Calculated properties

Calculations on LaNpRb2Se4 [P2/m, no. 10] with r2SCAN+rVV10 yield an occupation n_4p per Rb atom of 6.0, a centroid of the occupied Rb 4p PDOS (E_VBM = 0) of -11.67 eV, an occupation n_5d per La atom of 1.7, an occupation n_4f per La atom of 0.2, a centroid of the occupied La 4f PDOS (E_VBM = 0) of -2.13 eV and an occupation n_6d per Np atom of 1.9.
Calculations on NbTe4V [P2/m, no. 10] with r2SCAN+rVV10 yield an occupation n_5p per Te atom of 4.2 and an occupied Te 5p band centre relative to E_F of -2.83 eV.
With r2SCAN, we obtain for Au4MgSn2Sr [R-3m, no. 166] an occupation n_5d per Au atom of 9.7, an occupied Au 5d band centre relative to E_F of -4.91 eV, an occupation n_5s per Sn atom of 1.7, an occupied Sn 5s band centre relative to E_F of -7.42 eV, an occupation n_5p per Sn atom of 3.2 and an occupied Sn 5p band centre relative to E_F of -3.29 eV.
With r2SCAN, we obtain for Ru4Sc5Sn [P4/mmm, no. 123] an occupation n_5p per Sn atom of 3.0 and an occupied Sn 5p band centre relative to E_F of -3.07 eV.
Calculations on Sr2GaSbSe5 [Cmc21] with r2SCAN+rVV10 yield an occupation n_4p per Se atom of 4.8 and a centroid of the occupied Se 4p PDOS (E_VBM = 0) of -2.46 eV.
Calculations on C8H13NO3 [P-1, no. 2] with r2SCAN+rVV10 yield an occupation n_2p per C atom of 2.8, a centroid of the occupied C 2p PDOS (E_VBM = 0) of -4.55 eV, an occupation n_1s per H atom of 0.7, a centroid of the occupied H 1s PDOS (E_VBM = 0) of -4.74 eV, an occupation n_2p per O atom of 4.5 and a centroid of the occupied O 2p PDOS (E_VBM = 0) of -4.38 eV.
Calculations on Al2Ni4YZn [R-3m, no. 166] with r2SCAN yield an occupation n_3p per Al atom of 2.6 and an occupied Al 3p band centre relative to E_F of -3.38 eV.
Calculations on CoO2 [Cm, no. 8] with r2SCAN+U+rVV10 yield an occupation n_3d per Co atom of 6.9, a centroid of the occupied Co 3d PDOS (E_VBM = 0) of -3.58 eV, an occupation n_2p per O atom of 4.8 and a centroid of the occupied O 2p PDOS (E_VBM = 0) of -3.05 eV.
With r2SCAN, we obtain for CoIr6Rh [P4/mmm, no. 123] an occupation n_3d per Co atom of 7.6, an occupied Co 3d band centre relative to E_F of -2.88 eV, an occupation n_4d per Rh atom of 8.1, an occupied Rh 4d band centre relative to E_F of -3.71 eV, an occupation n_5d per Ir atom of 7.9 and an occupied Ir 5d band centre relative to E_F of -3.76 eV.
With r2SCAN+rVV10, we obtain for I6LiSn2Tl [R3, no. 146] an occupation n_6s per Tl atom of 2.0, a centroid of the occupied Tl 6s PDOS (E_VBM = 0) of -4.73 eV, an occupation n_6p per Tl atom of 1.0, an occupation n_5s per Sn atom of 1.9, a centroid of the occupied Sn 5s PDOS (E_VBM = 0) of -5.97 eV and an occupation n_5p per Sn atom of 1.7.
Calculations on LaMn5Si3 [Cmcm, no. 63] with r2SCAN yield an occupation n_5d per La atom of 2.2, an occupied La 5d band centre relative to E_F of -2.76 eV, an occupation n_4f per La atom of 0.2, an occupied La 4f band centre relative to E_F of -1.64 eV, an occupation n_3d per Mn atom of 5.7 and an occupied Mn 3d band centre relative to E_F of -2.93 eV.
With r2SCAN, we obtain for NaS2V [R3m, no. 160] an occupation n_3d per V atom of 3.6, a centroid of the occupied V 3d PDOS (E_VBM = 0) of -2.00 eV, an occupation n_3p per S atom of 4.9 and a centroid of the occupied S 3p PDOS (E_VBM = 0) of -3.24 eV.
Calculations on Au2Sr4Zn [R-3m, no. 166] with r2SCAN yield an occupation n_5d per Au atom of 9.8, an occupied Au 5d band centre relative to E_F of -4.74 eV, an occupation n_3d per Zn atom of 10 and an occupied Zn 3d band centre relative to E_F of -7.43 eV.
With r2SCAN, we obtain for FeLaN3 [P-1, no. 2] an occupation n_5d per La atom of 1.4, an occupied La 5d band centre relative to E_F of -3.79 eV, an occupation n_4f per La atom of 0.2, an occupied La 4f band centre relative to E_F of -2.29 eV, an occupation n_3d per Fe atom of 6.3 and an occupied Fe 3d band centre relative to E_F of -3.28 eV.
With r2SCAN, we obtain for MoO4Zn [C2/m, no. 12] an occupation n_3d per Zn atom of 9.9, a centroid of the occupied Zn 3d PDOS (E_VBM = 0) of -3.85 eV, an occupation n_4d per Mo atom of 3.4, a centroid of the occupied Mo 4d PDOS (E_VBM = 0) of -3.79 eV, an occupation n_2p per O atom of 4.9 and a centroid of the occupied O 2p PDOS (E_VBM = 0) of -2.29 eV.
Calculations on AuC2SZr4 [P-6m2, no. 187] with r2SCAN yield an occupation n_4d per Zr atom of 2.9, an occupied Zr 4d band centre relative to E_F of -3.12 eV, an occupation n_5d per Au atom of 9.6, an occupied Au 5d band centre relative to E_F of -4.80 eV, an occupation n_2p per C atom of 3.3 and an occupied C 2p band centre relative to E_F of -3.37 eV.